DFT results

We ran PET-OMat-S (machine-learned potential) on CoPtAgAl (space group F-43m) and found that its unit cell volume is 231.4 Å³ and its number of formula units Z is 4. When AgScSe2 (space group P4/mmm, no. 123) is calculated with DFT (PBE), the unit cell volume (Z = 1) is 86.18 Å³. When CdPd (space group Pm-3m, no. 221) is calculated with SevenNet-l3i5 (machine-learned potential), the volume of the unit cell (2 atoms) is 35.42 Å³. We ran DFT (PBE) on Ta7CoGe2 (space group Cmc21, no. 36) and found that its unit cell volume (40 atoms) is 687.2 Å³ and its volume per atom is 17.18 Å³.